Computed values

HSE06 predicts that hexagonal BaF2 in P-6, No. 174 has a cell volume of 416.6 Å³, a number of atoms in the cell of 21 and a volume per atom of 19.84 Å³.
r2SCAN predicts that TaNb2AuC2S in P-6m2 has a volume of the unit cell (14 atoms) of 197.8 Å³.
r2SCAN gives monoclinic KBaBO3 in C2/m, No. 12 a unit cell volume of 370.3 Å³, a number of atoms in the cell of 24 and a volume per atom of 15.43 Å³.
HSEsol gives LiThAgAs2 in P3m1 a unit cell volume (Z = 1) of 108.8 Å³ and a volume per atom of 21.76 Å³.